MACE-MPA-0+D3(BJ) (machine-learned potential) gives As4Se3 (#166) a unit-cell volume (hexagonal axes, 21 atoms) of 468.1 Å³ and a volume per atom of 22.29 Å³.

PBEsol predicts that LaHg2 (P6/mmm) has a unit-cell volume (Z = 1) of 75.78 Å³ and a volume per atom of 25.26 Å³.

r2SCAN+U predicts that Ti3CuLa2Ca2O12 (#123) has a unit-cell volume (Z = 1) of 247.4 Å³.

r2SCAN gives Ga4TiHf (#119) a unit-cell volume of 391.2 Å³, a number of atoms in the cell of 24 and a volume per atom of 16.30 Å³.

PBE predicts that Sm2VW3 (P63/mmc) has a unit-cell volume of 241.0 Å³ and a number of formula units Z of 2.

SevenNet-l3i5 (machine-learned potential) gives Al2InSb3 (#156) a unit-cell volume (Z = 1) of 193.5 Å³.

r2SCAN+U gives Mn2SiO4 (#227) a unit-cell volume of 586.3 Å³ and a number of formula units Z of 8.

MACE-MPA-0 (machine-learned potential) predicts that NbTa2C3 (#139) has a unit-cell volume of 135.3 Å³ and a number of atoms in the cell of 12.

LDA gives Ag2Na2SeS (#99) a unit-cell volume of 115.5 Å³ and a number of formula units Z of 1.

PET-OMAD-S (machine-learned potential) gives Al2Sr2Si2P3N3 (#1) a unit-cell volume (Z = 1) of 200.6 Å³ and a volume per atom of 16.72 Å³.

N12 predicts that CsAu2As (Cmcm) has a unit-cell volume (Z = 4) of 543.5 Å³ and a volume per atom of 33.97 Å³.

PBEsol predicts that InSc2Y2N5 (#107) has a unit-cell volume (20 atoms) of 255.8 Å³.

r2SCAN+rVV10 predicts that ZrHf2O (#9) has a unit-cell volume (Z = 4) of 276.3 Å³.

r2SCAN predicts that MgGa2 (P6/mmm) has a unit-cell volume (Z = 1) of 54.00 Å³ and a volume per atom of 18.00 Å³.

PBEsol predicts that Pd2Ir (#139) has a unit-cell volume (6 atoms) of 86.11 Å³ and a volume per atom of 14.35 Å³.

r2SCAN predicts that Pd5AuPt2 (#139) has a unit-cell volume of 245.4 Å³ and a number of atoms in the cell of 16.

r2SCAN predicts that Al5PdY3 (#189) has a unit-cell volume (Z = 1) of 185.5 Å³ and a volume per atom of 20.62 Å³.

r2SCAN gives AlGaNb4C2 (#187) a unit-cell volume (8 atoms) of 116.0 Å³.

rev-vdW-DF2 gives M'-TaYO4 a unit-cell volume (Z = 2) of 147.7 Å³.

PET-OMat-S (machine-learned potential) predicts that Zn3Au2Nb (#123) has a unit-cell volume of 97.31 Å³ and a number of atoms in the cell of 6.

PET-OMat-S (machine-learned potential) predicts that In3PAsSb (#8) has a unit-cell volume of 367.8 Å³ and a number of formula units Z of 2.

r2SCAN predicts that Zr2Ag4Se3S3 (#8) has a unit-cell volume (24 atoms) of 554.5 Å³.

PET-MAD-S 1.6 (machine-learned potential) gives Pb2BiSbS6 (C2/m) a unit-cell volume (Z = 2) of 520.8 Å³.

HSE06 predicts that Zn3PbSe3Te (#25) has a unit-cell volume (Z = 1) of 226.0 Å³.

rVV10 predicts that RnF3 (#14) has a unit-cell volume (16 atoms) of 301.7 Å³.

r2SCAN gives Zn5Cd3O8 (#6) a unit-cell volume of 215.3 Å³ and a number of formula units Z of 1.

r2SCAN predicts that ZnPdIrRuNiY (#6) has a unit-cell volume (Z = 1) of 97.56 Å³.

LDA predicts that Sn4Pb6Se3STe6 (#5) has a unit-cell volume (40 atoms) of 1168 Å³.

r2SCAN+rVV10 predicts that Y2Cu3As4 (P4/nmm) has a unit-cell volume (18 atoms) of 320.6 Å³ and a volume per atom of 17.81 Å³.

HSE06 gives CaHgSn2O6 (R3) a unit-cell volume (hexagonal axes, Z = 3) of 410.4 Å³.

PBEsol predicts that PtMgBaO3 (#12) has a unit-cell volume of 348.3 Å³ and a number of formula units Z of 4.

HISS gives AlGa2AsSb2 (#44) a unit-cell volume (12 atoms) of 317.2 Å³ and a volume per atom of 26.43 Å³.